With GGA-PBEsol, we obtain for NiCuAl2 (space group P4mm, no. 99) a unit cell volume (4 atoms) of 50.88 Å³.

With rev-vdW-DF2, we obtain for ZrHf3S4Se4 (space group P3m1, no. 156) a unit cell volume of 285.4 Å³ and a number of atoms in the cell of 12.

With DFT-LDA, we obtain for c-boron nitride a unit cell volume of 45.94 Å³ and a number of atoms in the cell of 8.

Calculations on LaAuZnP2 (space group P3m1, no. 156) with r²SCAN yield a unit cell volume (5 atoms) of 104.2 Å³.

Calculations on W2MoS6 (space group Cm) with PBE+D3(BJ) yield a unit cell volume (18 atoms) of 311.5 Å³.

Calculations on FrAu3S2 (space group C2/m, no. 12) with GGA-PBEsol yield a unit cell volume of 352.0 Å³, a number of atoms in the cell of 12 and a volume per atom of 29.33 Å³.

Calculations on MgSrNF (space group R3m) with GGA-PBEsol (remark: doubtful: two programs disagree under PBEsol) yield a unit cell volume (hexagonal axes) of 211.5 Å³ and a number of atoms in the cell of 12.

With r²SCAN, we obtain for orthorhombic lithium selenogallate a unit cell volume (16 atoms) of 375.2 Å³.